First-principles data

- LaMg₂ZnP₃ (space group P6₃/mmc), at 300 K: r²SCAN lattice thermal conductivity 8.4 W/(m K), isotopically pure lattice thermal conductivity 8.7 W/(m K), lattice thermal conductivity in 100 nm grains 4.9 W/(m K), lattice thermal diffusivity 5.1 mm²/s, isochoric heat capacity 1.65 MJ/(m³ K), heat capacity weighted anharmonic linewidth percent of frequency 1.2
- Fe₂Ga₃ (space group P3̄m1), (0001)-oriented surface: r²SCAN work function 4.48 eV
- CsNiPaSe₃ (space group P2₁/m): r2SCAN+rVV10 computed band gap with spin-orbit coupling 0.00 eV
- Cr₃BO₆ (space group Pnma), at 300 K: r2SCAN+U frequency below which heat is carried (50%) 95 cm-1, frequency below which heat is carried (90%) 198 cm-1
- CaAgP (space group P6̄2m), Ag(Ca), in the growth that favours it most: r2SCAN with HSE06 band edges formation energy with Fermi level at valence band top (charge 0) 0.84 eV, formation energy with Fermi level at valence band top (charge -1) 0.86 eV
- CaAg₄Al₄ (space group I4/m): r²SCAN computed band gap 0.00 eV
- Ti4GeN2 (space group Cmcm): r²SCAN bulk modulus 201 GPa
- ScW₂C₃ (space group P6₃/mmc): r2SCAN with the coupling to phonons Sommerfeld coefficient γ in r2SCAN 8.89 mJ/(mol K²)